DFT results

Q: What does r²SCAN give for Pd3S (space group Cmcm)?
A: The unit cell volume is 252.5 Å³ and the number of atoms in the cell is 16.

Q: What does r²SCAN+D3(BJ) give for orthorhombic C₁₀H₆As₄O₄ (space group Fmmm)?
A: The volume of the conventional unit cell (Z = 4) is 1405 Å³.

Task: estimate the GGA-PBEsol result for B2 TlCl.
Answer: unit cell volume (2 atoms) 53.42 Å³

Q: What does PET-OMat-S (machine-learned potential) give for monoclinic IrPdSi₂ (space group P2₁/m)?
A: The unit cell volume (Z = 2) is 119.0 Å³.

Task: estimate the r²SCAN+rVV10 result for CaNi(CN)2 (space group P21/m).
Answer: cell volume (12 atoms) 178.1 Å³

Q: What does SevenNet-l3i5 (machine-learned potential) give for rhombohedral Sc₅Hf₃O₈ (space group R3̄m)?
A: The unit-cell volume (hexagonal axes, 48 atoms) is 550.0 Å³ and the volume per atom is 11.46 Å³.

Q: What does r²SCAN give for monoclinic EuH₂B₂O₅ (space group Cm)?
A: The volume of the conventional unit cell (20 atoms) is 200.0 Å³.

Q: What does GFN1-xTB (tight binding) give for cubic Si₅Ge₃ (space group P4̄3m)?
A: The unit cell volume (8 atoms) is 182.7 Å³.

Task: estimate the r²SCAN result for hexagonal MnAlB₄ (space group P6/mmm).
Answer: unit cell volume (Z = 1) 50.16 Å³

Task: estimate the r²SCAN+rVV10 result for Bi3GaSe6 (space group P3m1).
Answer: unit cell volume (20 atoms) 553.8 Å³

Q: What does r²SCAN give for monoclinic AgCuInTe₃ (space group Cm)?
A: The cell volume V (Z = 2) is 366.2 Å³.

Task: estimate the GGA-PBEsol result for cubic ScPdCu₄ (space group F4̄3m).
Answer: volume of the conventional unit cell 317.3 Å³, number of formula units Z 4 and volume per atom 13.22 Å³

Task: estimate the GGA-PBE result for ZnSiPAs (space group I212121).
Answer: unit cell volume (16 atoms) 331.9 Å³

Q: What does SCAN give for half-Heusler TiIrSb (space group F-43m)?
A: The conventional cell volume is 225.2 Å³ and the number of atoms in the cell is 12.

Task: estimate the r²SCAN+U+rVV10 result for CdI2-type VI2 (space group P-3m1).
Answer: cell volume V 97.74 Å³, number of formula units Z 1 and volume per atom 32.58 Å³

Task: estimate the GGA-PBEsol result for Ca2LaPt2PdGe3 (space group Amm2).
Answer: conventional cell volume (18 atoms) 354.8 Å³

Task: estimate the r²SCAN result for tetragonal Zr₂Ni₂Ag (space group P4/mbm).
Answer: cell volume (10 atoms) 164.7 Å³

Task: estimate the HSE result for trigonal CdMg₅SSe₅ (space group P3m1).
Answer: cell volume 313.4 Å³, number of formula units Z 1 and volume per atom 26.12 Å³

Task: estimate the PET-OMAD-S (machine-learned potential) result for GeSc2S4 (space group Cccm).
Answer: unit cell volume 558.7 Å³, number of formula units Z 4 and volume per atom 19.95 Å³

Q: What does r²SCAN+rVV10 give for TaNi2Se2 (space group Pnma)?
A: The conventional cell volume (Z = 4) is 342.4 Å³.

Q: What does r²SCAN give for Nb?
A: The unit cell volume is 36.04 Å³ and the number of atoms in the cell is 2.

Q: What does GGA-PBEsol give for hexagonal CaCuAs (space group P6₃/mmc)?
A: The unit cell volume is 116.3 Å³ and the number of formula units Z is 2.

Q: What does GGA-PBEsol give for monoclinic Li₂AgAsSe₃S (space group Cm)?
A: The cell volume (16 atoms) is 360.5 Å³.

Q: What does WC give for monoclinic Cd₂HgZnS₄ (space group Cm)?
A: The cell volume V is 381.5 Å³ and the number of formula units Z is 2.